| compound | space group | theory | result |
|---|---|---|---|
| FrCsRhF5 | No. 47 | DFT-HSE06 | cell volume V (8 atoms) 185.1 Å³ |
| MgPt | No. 198 | PET-MAD-S 1.6 (machine-learned potential) | cell volume V (8 atoms) 128.1 Å³; volume per atom 16.02 Å³ |
| Lu6Os6Ga16Si | No. 225 | DFT-r2SCAN | cell volume V (116 atoms) 1996 Å³; volume per atom 17.21 Å³ |
| SnGeTe2 | No. 123 | DFT-r2SCAN | cell volume V 118.4 Å³; number of formula units Z 1 |
| TlGaSb2 | P-4m2 | vdW-DF-cx | cell volume V 134.5 Å³; number of atoms in the cell 4 |
| Ti2As | No. 129 | DFT (LDA) | cell volume V (6 atoms) 90.25 Å³; volume per atom 15.04 Å³ |
| Co6SiP2 | I4/mmm | r2SCAN+rVV10 | cell volume V (Z = 2) 202.7 Å³ |
| Sr2MgPd4Sn3 | No. 115 | DFT-r2SCAN | cell volume V 230.0 Å³; number of atoms in the cell 10 |